MgInN (space group P-3m1) by r2SCAN+rVV10 => cell volume (Z = 2) 99.66 Å³, volume per atom 16.61 Å³
BiEuSr2O3 (space group C2, No. 5) by r2SCAN+rVV10 => unit cell volume 387.4 Å³, number of formula units Z 2
Fe2Mn (space group C2/m, No. 12) by DFT-PBEsol (remark: doubtful) => unit-cell volume (6 atoms) 62.26 Å³
GaZn3Ti4 (space group Pmmm, No. 47) by DFT-r2SCAN => unit cell volume (8 atoms) 123.5 Å³
Ga3ZnTi2 (space group R-3m, No. 166) by rev-vdW-DF2 => cell volume (hexagonal axes, Z = 3) 273.0 Å³
cubic perovskite TcSrO3 by DFT-r2SCAN => volume of the conventional unit cell 62.15 Å³, number of formula units Z 1
TaRh2 (space group Cmmm) by DFT (LDA) => cell volume 172.9 Å³, number of atoms in the cell 12
Y2Sn3 (space group P-1) by DFT-r2SCAN => unit-cell volume 531.2 Å³, number of formula units Z 4, volume per atom 26.56 Å³
InGa2Al3As4BiSb (space group Cm, No. 8) by DFT-PBEsol => volume of the unit cell 623.0 Å³, number of formula units Z 2
Sr3N2 (space group Ia-3) by DFT-r2SCAN => conventional cell volume 1842 Å³, number of atoms in the cell 80, volume per atom 23.02 Å³
Zn2O (space group Cmc21, No. 36) by DFT-r2SCAN => unit-cell volume 2014 Å³, number of atoms in the cell 156
La3As2Te (space group C2/m, No. 12) by DFT-r2SCAN => unit-cell volume (Z = 4) 748.1 Å³
InPd5Sb (space group P4/mmm, No. 123) by DFT-PBE => volume of the unit cell (Z = 1) 124.3 Å³
B2 CoFe (space group Pm-3m) by LAK => volume of the conventional unit cell (2 atoms) 24.20 Å³
Ga4Pd6Y (space group P-6m2, No. 187) by DFT-r2SCAN => cell volume V (11 atoms) 178.2 Å³
CoHf4P (space group I422, No. 97) by DFT-PBEsol => volume of the unit cell (Z = 2) 206.3 Å³
BiBSe3O9 (space group P21/c) by DFT-r2SCAN => unit cell volume 758.8 Å³, number of atoms in the cell 56
CuNi2Ti3P6O24 (space group P1, No. 1) by r2SCAN+U => unit cell volume (36 atoms) 429.1 Å³
Ba (space group Im-3m, No. 229) by revPBE => cell volume V (2 atoms) 134.8 Å³, volume per atom 67.40 Å³
LiH2PO4·H2O (space group P1) by r2SCAN+D4 => cell volume V 193.6 Å³, number of formula units Z 2
In5P3Sb2 (space group Cm, No. 8) by MACE-MPA-0 (machine-learned potential) => unit cell volume (20 atoms) 599.9 Å³
Pt2Rh2LaSm (space group Imm2, No. 44) by PET-OMat-S (machine-learned potential) => cell volume V 231.1 Å³, number of atoms in the cell 12
Ni3MgSi2 (space group P6/mmm, No. 191) by DFT-r2SCAN => cell volume V 76.68 Å³, number of atoms in the cell 6
Pd3NiLa2As4 (space group C222, No. 21) by DFT-PBEsol => unit cell volume 369.0 Å³, number of formula units Z 2, volume per atom 18.45 Å³
Co4CrHf (space group F-43m, No. 216) by DFT-r2SCAN => unit cell volume 311.0 Å³, number of formula units Z 4, volume per atom 12.96 Å³
B2 ZnAg by MS2 => unit cell volume (2 atoms) 30.25 Å³, volume per atom 15.12 Å³
VLi2Te2 (space group R-3m, No. 166) by HSE06+D3 => cell volume (hexagonal axes) 310.9 Å³, number of atoms in the cell 15
CdRu2Hf (space group P4/mmm, No. 123) by DFT-HSE06 => unit-cell volume (Z = 1) 65.49 Å³
Mg2Mn3O8 (space group C2/m) by DFT-r2SCAN => cell volume V 261.3 Å³, number of formula units Z 2
FePd (space group Pm-3m, No. 221) by DFT (LDA) (remark: not the ground state) => unit cell volume (2 atoms) 26.09 Å³
Pd5PtP (space group P4/mmm, No. 123) by PET-MAD-S 1.6 (machine-learned potential) => unit cell volume (7 atoms) 105.3 Å³
TiPd2In (space group P63/mmc) by PET-MAD-S 1.6 (machine-learned potential) => unit cell volume (8 atoms) 137.9 Å³, volume per atom 17.23 Å³